DFT results

Formula, Space group, Theory, Calculated energy band gap [eV]
monoclinic In₂H₂O₂SeS, "Pm, No. 6", LDA, 0.79